Computed values

r²SCAN run on Ca4LuO10B3 (Cm, #8) finished: largest squared electromechanical coupling factor for thickness-shear vibration = 5.7 %, maximum effective transverse piezoelectric stress constant of a clamped thin film = 0.81 C/m², maximum energy harvesting figure of merit = 6.6 GPa